Calculated properties

r2SCAN+U shifted to the HSE06 gap predicts that CrVO₄ (chromium(III) vanadate) (space group Imma) has a long-wavelength refractive index of 2.53, a high-frequency dielectric constant of 6.39, a real part of the complex refractive index at 589 nm of 2.73, a static electronic birefringence of 0.299, a birefringence Δn at 589 nm of 0.390 and a photon energy hν at the 1 per micron onset of direct absorption of 2.62 eV.
PBE+D3 gives Au2 V1 (space group Cmcm) a spin moment of vanadium of 1.78 Bohr magnetons.
HSE06 + SOC predicts that the Ge/In₀.₆₂₅Al₀.₃₇₅P heterojunction on GaAs(110) (remark: this method failed a lab check: barrier for electrons) has a CBM of the second layer relative to the first layer of 0.206 eV.
DFT-r2SCAN gives Hf (hafnium metal) (space group P6₃/mmc) a calculated band gap Eg of 0.00 eV. Experiment gives Hf (hcp, P63/mmc) a band gap of 0 eV (a metal, no gap).
DFT-r2SCAN gives Ca7 Cu3 (space group P6₃mc) a ⟨q_Bader⟩(Ca) of 1.06 e and a ⟨q_Bader⟩(Cu) of -2.43 e.
DFT-PBEsol gives Al1 Au1 O2 (space group Pna2₁) a lowest zone-center optical phonon frequency (negative if imaginary) of 45.82 1/cm, a relative permittivity εr (electronic contribution, averaged over directions) of 4.610 and a directionally averaged long-wavelength refractive index of 2.147.
DFT-r2SCAN gives the (1 1 0) surface of Gd3 Sn7 (space group Cmmm) (top layer Sn, then Gd, Sn, Sn, Gd, Sn and Sn) a work function of 3.99 eV.
r2SCAN with HSE06's shift gives a-Te₇₃Si₂₇ (remark: a learned potential made the glass; this method failed a lab check: Tauc gap, between like materials) a calculated optical band gap Eg from the Tauc plot of 1.075 eV.